{"formula": "Ba₆Gd₂Mo₃O₁₈", "sg": "#148", "xc": "HSE06", "computed bandgap energy [eV]": 3.32}